Simulation summary

TaSSe (R3m) | optB88-vdW | cell volume V (hexagonal axes) 191.2 Å³ | number of formula units Z 3 | volume per atom 21.25 Å³
Pb₂HfSnO₆ (P4/m) | SevenNet-0 (machine-learned potential) | cell volume V (Z = 1) 140.9 Å³ | volume per atom 14.09 Å³
InGaS3 (R32) | DFT (PBE) | cell volume V (hexagonal axes, 30 atoms) 623.3 Å³
GeSn3S5Se3 (Pm) | MACE-MPA-0+D3(BJ) (machine-learned potential) | cell volume V 272.9 Å³ | number of formula units Z 1 | volume per atom 22.74 Å³
GaAl₂NSb₂ (Cm) | DFT (PBEsol) | cell volume V (12 atoms) 251.6 Å³
copper(II) hexafluorozirconate (P-3) | r2SCAN meta-GGA | cell volume V 337.6 Å³ | number of atoms in the cell 24
Ba2PF (Pbca) | r2SCAN meta-GGA | cell volume V (32 atoms) 939.2 Å³
Fe₂Al (P-3m1) | r2SCAN meta-GGA | cell volume V 73.74 Å³ | number of atoms in the cell 6
Co₄LiIn₃ (P4/mmm) | PET-OMat-S (machine-learned potential) | cell volume V 114.9 Å³ | number of formula units Z 1 | volume per atom 14.36 Å³
WMoS₂Se₂ (P-6m2) | rVV10 | cell volume V 119.4 Å³ | number of formula units Z 1
Ca2CuSi (Fm-3m) | DFT (PBEsol) | cell volume V (Z = 4) 344.9 Å³
CaAl2S4 (I422) | WC | cell volume V (14 atoms) 296.6 Å³